First-principles data

With mBJ, we obtain for BeMgSe$_{2}$ (#156) a mean electron effective mass of 0.28 electron masses.
With DFT-PBEsol, we obtain for InScO3 (C2/m) a mean electron effective mass of 0.40 electron masses.
With DFT-PBE, we obtain for TiSnC2 (P-4m2) a mean electron effective mass of 0.37 electron masses.
With DFT-PBEsol, we obtain for antifluorite Rb$_{2}$S (+1.5% uniaxial strain along [001]) a mean electron effective mass of 0.34 electron masses.
Experimentally, TiO2 (anatase, I41/amd) at ambient pressure has an electron mass of 1 m_e (smallest effective mass, slightly oxygen-deficient). With DFT (LDA), we obtain for anatase TiO2 (I41/amd) (at 7.5 GPa) a mean electron effective mass of 0.48 electron masses.
Calculations on perovskite MgGeO3 (Pnma) (+3% uniaxial strain along [001], other dimensions held) with DFT-PBEsol yield a mean electron effective mass of 0.36 electron masses.
With r2SCAN+rVV10, we obtain for Hg$_{2}$Mn$_{4}$P$_{6}$Sr$_{3}$ (#12) a mean electron effective mass of 0.71 electron masses.
As measured, In2O3 (Ia-3) has an electron mass of 0.3 m_e (density-of-states). With DFT-PBEsol, we obtain for In$_{2}$O$_{3}$ (#164) a mean electron effective mass of 0.11 electron masses.
Calculations on GeSi (#51) (-0.5% biaxial strain in the (001) plane) with DFT-PBEsol (remark: doubtful: the gap is so narrow that the bands may be inverted) yield a mean electron effective mass of 0.30 electron masses.
Experiment gives CdS (P63mc) an electron mass of 0.2 m_e (at Γ). With DFT-r2SCAN, we obtain for wurtzite CdS (P63mc) a mean electron effective mass of 0.16 electron masses.
With DFT-r2SCAN, we obtain for GeMg$_{2}$O$_{4}$ (#227) (+0.75% biaxial strain in the (001) plane) a mean electron effective mass of 0.34 electron masses.
Calculations on CuAu-ordered AlAs$_{2}$Ga (+1.6% uniaxial strain along [001], other dimensions held) with DFT-PBEsol (remark: doubtful) yield a mean electron effective mass of 0.07 electron masses.
Calculations on AgH$_{4}$O$_{4}$Y (#10) with DFT (LDA) yield a mean electron effective mass of 0.41 electron masses.
With DFT (LDA), we obtain for hexagonal Na$_{3}$Sb (+1% biaxial strain in the (0001) plane) a mean electron effective mass of 0.07 electron masses.
Calculations on C$_{8}$Si$_{7}$Zr (#156) with DFT-PBEsol yield a mean electron effective mass of 1.03 electron masses.
With r2SCAN+rVV10, we obtain for BrGeI (#156) a mean electron effective mass of 0.39 electron masses.
Calculations on GaN$_{2}$Y (#115) with DFT-r2SCAN yield a mean electron effective mass of 0.23 electron masses.
As measured, unstrained AlAs (F-43m) has an electron mass of 0.71 m_e (density-of-states, X minimum). With PBE+D3(BJ), we obtain for zinc-blende AlAs (F-43m) (-0.5% uniaxial strain along [001]) (remark: doubtful: the result may have an error that comes from the set-up or the analysis) a mean electron effective mass of 0.33 electron masses.
Calculations on CdPb$_{3}$Se$_{4}$ (#166) with DFT-PBEsol yield a mean electron effective mass of 0.12 electron masses.
With DFT (LDA), we obtain for Ca$_{4}$STe$_{3}$ (#221) a mean electron effective mass of 0.31 electron masses.
In experiments on KI (Fm-3m), the electron mass is 0.536 m_e (polaron mass, cyclotron resonance). With DFT-PBE, we obtain for KI (Fm-3m) a mean electron effective mass of 0.34 electron masses.
Calculations on BrCaCl (#10) (1 + 1 superlattice) with DFT (LDA) yield a mean electron effective mass of 0.63 electron masses.
Experiment gives KTaO3 (Pm-3m) an electron mass of 0.8 m_e (perovskite, density-of-states, Seebeck coefficient). Calculations on KTaO3 (Pm-3m) with rSCAN yield a mean electron effective mass of 0.40 electron masses.
Calculations on CaCl$_{2}$CsI (#63) (carriers: both) with HSE06 with spin-orbit coupling where it matters yield a mean electron effective mass of 0.63 electron masses.